At the HSE06+SOC level, electrons as charge carriers in SnAl2Ga3La3O14 (space group P321) shows an absolute Seebeck coefficient S(T = 900 K) at doping level N = 1e+18 cm⁻³ of -530 μV/K, an absolute Seebeck coefficient S(T = 900 K) at doping level N = 1e+19 cm⁻³ of -334 μV/K and an absolute Seebeck coefficient S(T = 900 K) at doping level N = 1e+20 cm⁻³ of -153 μV/K. According to r2SCAN+SOC, holes in Sc2C3N6 (space group C2/m) has an absolute Seebeck coefficient S(T = 900 K) at doping level N = 1e+18 cm⁻³ of 725 μV/K, an absolute Seebeck coefficient S(T = 900 K) at doping level N = 1e+19 cm⁻³ of 527 μV/K, an absolute Seebeck coefficient S(T = 900 K) at doping level N = 1e+20 cm⁻³ of 330 μV/K and an absolute Seebeck coefficient S(T = 900 K) at doping level N = 1e+21 cm⁻³ of 150 μV/K. At the HSE06+SOC level, holes in AlAgSiS4 (space group I-4) shows an absolute Seebeck coefficient S(T = 900 K) at doping level N = 1e+18 cm⁻³ of 815 μV/K, an absolute Seebeck coefficient S(T = 900 K) at doping level N = 1e+19 cm⁻³ of 617 μV/K, an absolute Seebeck coefficient S(T = 900 K) at doping level N = 1e+20 cm⁻³ of 418 μV/K and an absolute Seebeck coefficient S(T = 900 K) at doping level N = 1e+21 cm⁻³ of 218 μV/K. At the HSE06+SOC level, electrons in TiCoAs (space group Pnma) shows an absolute Seebeck coefficient S(T = 900 K) at doping level N = 1e+18 cm⁻³ of -14 μV/K, an absolute Seebeck coefficient S(T = 900 K) at doping level N = 1e+19 cm⁻³ of -14 μV/K, an absolute Seebeck coefficient S(T = 900 K) at doping level N = 1e+20 cm⁻³ of -19 μV/K and an absolute Seebeck coefficient S(T = 900 K) at doping level N = 1e+21 cm⁻³ of -45 μV/K. According to HSE06+SOC, holes in NH4LaS2O8 (space group P2_1/m) (remark: The holes are so heavy that they may hop rather than move in bands, which the calculation assumes) has an absolute Seebeck coefficient S(T = 900 K) at doping level N = 1e+18 cm⁻³ of 887 μV/K, an absolute Seebeck coefficient S(T = 900 K) at doping level N = 1e+19 cm⁻³ of 689 μV/K, an absolute Seebeck coefficient S(T = 900 K) at doping level N = 1e+20 cm⁻³ of 490 μV/K and an absolute Seebeck coefficient S(T = 900 K) at doping level N = 1e+21 cm⁻³ of 293 μV/K. At the HSE06+SOC level, holes in kesterite ZnCu2SiSe4 shows an absolute Seebeck coefficient S(T = 900 K) at doping level N = 1e+18 cm⁻³ of 721 μV/K, an absolute Seebeck coefficient S(T = 900 K) at doping level N = 1e+19 cm⁻³ of 523 μV/K, an absolute Seebeck coefficient S(T = 900 K) at doping level N = 1e+20 cm⁻³ of 329 μV/K and an absolute Seebeck coefficient S(T = 900 K) at doping level N = 1e+21 cm⁻³ of 158 μV/K. At the r2SCAN+SOC level, holes in AlInF4 (space group C2/c) shows an absolute Seebeck coefficient S(T = 900 K) at doping level N = 1e+18 cm⁻³ of 694 μV/K, an absolute Seebeck coefficient S(T = 900 K) at doping level N = 1e+19 cm⁻³ of 496 μV/K, an absolute Seebeck coefficient S(T = 900 K) at doping level N = 1e+20 cm⁻³ of 298 μV/K and an absolute Seebeck coefficient S(T = 900 K) at doping level N = 1e+21 cm⁻³ of 108 μV/K. According to r2SCAN+SOC, electrons as charge carriers in Ba3Te2Se (space group P-3m1) has an absolute Seebeck coefficient S(T = 900 K) at doping level N = 1e+18 cm⁻³ of -635 μV/K, an absolute Seebeck coefficient S(T = 900 K) at doping level N = 1e+19 cm⁻³ of -437 μV/K, an absolute Seebeck coefficient S(T = 900 K) at doping level N = 1e+20 cm⁻³ of -244 μV/K and an absolute Seebeck coefficient S(T = 900 K) at doping level N = 1e+21 cm⁻³ of -82 μV/K. At the HSE06+SOC level, holes in TaTl3Se4 (space group I-43m) shows an absolute Seebeck coefficient S(T = 900 K) at doping level N = 1e+18 cm⁻³ of 778 μV/K, an absolute Seebeck coefficient S(T = 900 K) at doping level N = 1e+19 cm⁻³ of 580 μV/K, an absolute Seebeck coefficient S(T = 900 K) at doping level N = 1e+20 cm⁻³ of 382 μV/K and an absolute Seebeck coefficient S(T = 900 K) at doping level N = 1e+21 cm⁻³ of 188 μV/K. According to r2SCAN+SOC, electrons as charge carriers in Zn2CsHP2O8 (space group Cmce) has an absolute Seebeck coefficient S(T = 900 K) at doping level N = 1e+18 cm⁻³ of -552 μV/K, an absolute Seebeck coefficient S(T = 900 K) at doping level N = 1e+19 cm⁻³ of -356 μV/K and an absolute Seebeck coefficient S(T = 900 K) at doping level N = 1e+20 cm⁻³ of -171 μV/K. According to HSE06+SOC, holes in RbCd(CO3)F (space group P-6m2) (remark: The holes are so heavy that they may hop rather than move in bands, which the calculation assumes) has an absolute Seebeck coefficient S(T = 900 K) at doping level N = 1e+18 cm⁻³ of 877 μV/K, an absolute Seebeck coefficient S(T = 900 K) at doping level N = 1e+19 cm⁻³ of 678 μV/K, an absolute Seebeck coefficient S(T = 900 K) at doping level N = 1e+20 cm⁻³ of 480 μV/K and an absolute Seebeck coefficient S(T = 900 K) at doping level N = 1e+21 cm⁻³ of 280 μV/K. According to r2SCAN+SOC, holes in AgGaO2 (space group Pna21) (remark: The undoped crystal's own electrons and holes change the coefficient by 10 μV/K or more up to 10¹⁹ per cm³ at 600 K and up to 10²⁰ at 900 K, and the second set's often at heavier doping and lower temperature too. Those values, of which some even have their sign reversed, hang on the gap, and on giving electrons and holes the same relaxation time. r2SCAN usually makes a gap too narrow. HSE06 gives these bands a gap of 1.78 eV; The holes are so heavy that they may hop rather than move in bands, which the calculation assumes) has an absolute Seebeck coefficient S(T = 900 K) at doping level N = 1e+18 cm⁻³ of -308 μV/K, an absolute Seebeck coefficient S(T = 900 K) at doping level N = 1e+19 cm⁻³ of -289 μV/K, an absolute Seebeck coefficient S(T = 900 K) at doping level N = 1e+20 cm⁻³ of 357 μV/K and an absolute Seebeck coefficient S(T = 900 K) at doping level N = 1e+21 cm⁻³ of 285 μV/K. According to r2SCAN+SOC, holes in Ba2SrAs2O8 (space group R-3m) has an absolute Seebeck coefficient S(T = 900 K) at doping level N = 1e+18 cm⁻³ of 840 μV/K, an absolute Seebeck coefficient S(T = 900 K) at doping level N = 1e+19 cm⁻³ of 642 μV/K, an absolute Seebeck coefficient S(T = 900 K) at doping level N = 1e+20 cm⁻³ of 443 μV/K and an absolute Seebeck coefficient S(T = 900 K) at doping level N = 1e+21 cm⁻³ of 247 μV/K. According to HSE06+SOC, electrons in MgZnS2 (space group P-4m2) has an absolute Seebeck coefficient S(T = 900 K) at doping level N = 1e+18 cm⁻³ of -452 μV/K, an absolute Seebeck coefficient S(T = 900 K) at doping level N = 1e+19 cm⁻³ of -259 μV/K and an absolute Seebeck coefficient S(T = 900 K) at doping level N = 1e+20 cm⁻³ of -100 μV/K. According to HSE06+SOC, holes in Rh2BaSi9 (space group C2/c) has an absolute Seebeck coefficient S(T = 900 K) at doping level N = 1e+18 cm⁻³ of 86 μV/K, an absolute Seebeck coefficient S(T = 900 K) at doping level N = 1e+19 cm⁻³ of 145 μV/K, an absolute Seebeck coefficient S(T = 900 K) at doping level N = 1e+20 cm⁻³ of 273 μV/K and an absolute Seebeck coefficient S(T = 900 K) at doping level N = 1e+21 cm⁻³ of 124 μV/K. According to r2SCAN+SOC, holes in TiHf3O8 (space group P-1) has an absolute Seebeck coefficient S(T = 900 K) at doping level N = 1e+18 cm⁻³ of 794 μV/K, an absolute Seebeck coefficient S(T = 900 K) at doping level N = 1e+19 cm⁻³ of 596 μV/K, an absolute Seebeck coefficient S(T = 900 K) at doping level N = 1e+20 cm⁻³ of 398 μV/K and an absolute Seebeck coefficient S(T = 900 K) at doping level N = 1e+21 cm⁻³ of 201 μV/K.